We ran DFT-r2SCAN on AgCuAl2O4 in P-6m2 (remark: signs depend on the cell's orientation) and found that its piezoelectric constant e22 is 0.02 C m⁻².
When Ag2Ba2SeSF2 in No. 99 is calculated with DFT-r2SCAN (remark: signs depend on the cell's orientation), the piezoelectric constant e15 is 0.08 C m⁻², the piezoelectric constant e31 is 0.04 C m⁻² and the piezoelectric constant e33 is 0.00 C m⁻².
We ran r²SCAN+U and HSE06 on TiV3O8 in P1 (remark: signs depend on the cell's orientation) and found that its piezoelectric constant e11 is 0.14 C m⁻², its piezoelectric constant e12 is 0.00 C m⁻², its piezoelectric constant e13 is 0.08 C m⁻², its piezoelectric constant e14 is 0.04 C m⁻², its piezoelectric constant e15 is -0.08 C m⁻² and its piezoelectric constant e16 is -0.04 C m⁻².
We ran r²SCAN and PBEsol+U on Cr4AlAgS8 in No. 216 (remark: signs depend on the cell's orientation) and found that its piezoelectric constant e14 is -0.12 C m⁻².
When SnMgAg2S4 in No. 82 is calculated with DFT-r2SCAN (remark: signs depend on the cell's orientation), the piezoelectric constant e14 is 0.35 C m⁻², the piezoelectric constant e15 is -0.04 C m⁻², the piezoelectric constant e31 is -0.02 C m⁻² and the piezoelectric constant e36 is 0.25 C m⁻².